ScSbSeTe2 (R3m) was studied in PBE+D3(BJ), where its unit cell volume (hexagonal axes, 15 atoms) equals 416.0 Å³.
Within r²SCAN, W2CS2 (P63/mmc) is found to have a unit cell volume (Z = 2) of 152.8 Å³ and a volume per atom of 15.28 Å³.
Within r²SCAN+rVV10, the lead cadmium bromide PbCdBr3 (R-3) is found to have a unit cell volume (hexagonal axes, Z = 6) of 978.9 Å³ and a volume per atom of 32.63 Å³.
Within PET-OMAD-S+D3(BJ) (machine-learned potential), CdHgBr2I2 (Pmm2) is found to have a unit cell volume of 200.4 Å³, a number of formula units Z of 1 and a volume per atom of 33.40 Å³.
Ca2FeH6 (Fm-3m) was studied in GGA-PBE, where its unit cell volume equals 346.0 Å³ and its number of formula units Z equals 4.
the zirconium indium boride Zr3InB4 (Pmmm) was studied in r²SCAN, where its unit cell volume equals 105.4 Å³, its number of atoms in the cell equals 8 and its volume per atom equals 13.17 Å³.
the cesium thallium titanium chloride CsTlTiCl6 (P3m1) was studied in PET-MAD-S 1.6 (machine-learned potential), where its unit cell volume (Z = 1) equals 259.2 Å³.
Ca2LaCu9 (R-3m) was studied in r²SCAN, where its unit cell volume (hexagonal axes, 36 atoms) equals 584.3 Å³.
Ti2VTe4 (P-1) was studied in r²SCAN (remark: doubtful), where its unit cell volume (Z = 1) equals 175.5 Å³.
Within r²SCAN-L, the copper silicide Cu7Si (Fm-3m) is found to have a unit cell volume (32 atoms) of 377.6 Å³.
Within optB88-vdW, the tantalum iridium germanide TaIrGe (P-6m2) is found to have a unit cell volume (3 atoms) of 47.30 Å³.
the rubidium zirconium bromide Rb2ZrBr6 (I4/m) was studied in r²SCAN, where its unit cell volume (Z = 2) equals 627.2 Å³ and its volume per atom equals 34.84 Å³.